{"compound": "Al1 In5 P3 Sb3", "space_group": "P3m1", "method": "SCAN+rVV10", "unit cell volume [Å³]": 344.6, "number of atoms in the cell": 12}
{"compound": "α-MoB2", "space_group": "P6/mmm", "method": "r²SCAN+D3(BJ)", "unit cell volume (Z = 1) [Å³]": 25.89}
{"compound": "AgAl", "space_group": "Cmme", "method": "GGA-PBEsol", "unit cell volume (Z = 8) [Å³]": 258.6, "volume per atom [Å³]": 16.16}
{"compound": "Fe7Pt9", "space_group": "I4/mmm", "method": "EAM (force field)", "remark": "not the ground state; doubtful: it relaxed to a cell whose proportions differ from the given one's by over 8%", "unit cell volume (32 atoms) [Å³]": 419.0}
{"compound": "Cs2Zn3S4 (cesium zinc sulfide)", "space_group": "P2/c", "method": "HSE", "unit cell volume (Z = 2) [Å³]": 472.7}
{"compound": "Mg6ZnS7 (magnesium zinc sulfide)", "space_group": "R-3m", "method": "MACE-MPA-0 (machine-learned potential)", "unit cell volume (hexagonal axes) [Å³]": 738.3, "number of formula units Z": 3}
{"compound": "Au1 Pd1 Sb1 Si1", "space_group": "P3m1", "method": "PET-OMAD-S (machine-learned potential)", "unit cell volume (Z = 1) [Å³]": 76.20, "volume per atom [Å³]": 19.05}
{"compound": "Rb4 S1 Se3", "space_group": "P3m1", "method": "GGA-PBEsol", "unit cell volume [Å³]": 287.8, "number of atoms in the cell": 8}
{"compound": "Ta-Nb-V-W compound TaNbVW", "space_group": "F-43m", "method": "mBEEF", "unit cell volume (16 atoms) [Å³]": 251.8}
{"compound": "Li9 N1 Se3", "space_group": "Pm-3m", "method": "r²SCAN", "unit cell volume [Å³]": 183.2, "number of atoms in the cell": 13, "volume per atom [Å³]": 14.09}
{"compound": "Ba2ZrPbO6 (barium zirconium lead oxide)", "space_group": "P4/mmm", "method": "MACE-MPA-0 (machine-learned potential)", "unit cell volume [Å³]": 159.1, "number of formula units Z": 1, "volume per atom [Å³]": 15.91}
{"compound": "Pb2Hg3Te5 (lead mercury telluride)", "space_group": "I-4m2", "method": "LDA", "unit cell volume [Å³]": 754.6, "number of atoms in the cell": 20}